First-principles data

Crystal & Space group & Case & Functional & Remark & Defect formation energy at mid-gap [eV] \\
\hline
InSiTe & R-3m & F on Te's site, in the growth that favours it most & r2SCAN+rVV10 with HSE06 band edges & - & 1.17 \\
orthorhombic diiridium trisulfide & Pbcn & copper in an interstitial position (Cu$_{\mathrm{i}}$), defect formation energy minimized over growth conditions & r2SCAN with HSE06 band edges & - & 2.66 \\
triclinic lithium ditungstate & P$\bar{1}$ & oxygen self-interstitial (O$_{\mathrm{i}}$), defect formation energy minimized over growth conditions & r2SCAN with HSE06 band edges & - & 2.19 \\
moganite (silicon(IV) oxide) & - & oxygen vacancy (V$_{\mathrm{O}}$), Wyckoff site 8f, x = 0.21, y = 0.43, z = 0.69, optimal growth conditions for forming this defect & r2SCAN with HSE06 band edges & further charges may be stable & 1.14 \\